Computed values

GeO2 (110) [P42/mnm]/CuAlSe2 (101) [I-42d] heterostructure
functional: r2SCAN+rVV10 with HSE06 band edges
hole barrier from GeO2 into CuAlSe2: -3.45 eV
electron barrier from CuAlSe2 into GeO2: -2.01 eV